First-principles data

At the r2SCAN level, Mg2Ag9Sn (No. 123) shows a real part of the dielectric function at 633 nm of -16 and an ε″(633 nm) of 7.1.